CdSnAs2(100)/CuInTe2(001), coincidence cell 2 by r²SCAN+rVV10 → ideal work of separation 1.36 J m⁻², shortest cross-interface distance d_min 2.36 Å, dipole at the interface 0.10 eV
RbMnP2O7 (P21/c) by r²SCAN+U shifted to the HSE06 gap → absorption threshold for vertical transitions at α = 1 μm⁻¹ 3.17 eV, calculated absorption edge offset above Eg 0.04 eV, direct absorption coefficient at 589 nm 0.00 per μm, ideal solar cell efficiency η (thickness L = 0.5 μm, direct absorption) 2.7 %
Fe5Si (No. 164) by v2-sregTM → density of states within about 0.2 eV of the Fermi energy 0.733 states/eV per atom, spin polarization near the Fermi level -22.23 %, maximum spin magnetic moment on a single atom 2.333 Bohr magnetons
N4NbScTi2 (No. 10) by r2SCAN → number of electrons in occupied 2p states per N atom 4.2, normalized first moment of the occupied N 2p projected density of states about EF -5.38 eV
BiLa2Mg (No. 123) by r²SCAN+rVV10 → number of electrons in occupied 6p states per Bi atom 3.7, normalized first moment of the occupied Bi 6p projected density of states about EF -2.48 eV
a-Se0.68In0.17Ge0.15 by r²SCAN+rVV10 (remark: a learned potential made the glass) → harmonic lattice specific heat CV at 500 K 0.291 J/g·K, harmonic lattice specific heat CV at 600 K 0.293 J/g·K
SSc (No. 194) by r2SCAN → modulus of rigidity 68 GPa, modulus of elasticity 167 GPa
Al4Co6CuNi (No. 139) by PBEsol+SOC → density of states within about 0.4 eV of the Fermi energy 0.978 states/eV per atom, maximum spin magnetic moment on a single atom 0.678 Bohr magnetons, max. abs. orbital moment on a single atom 0.080 Bohr magnetons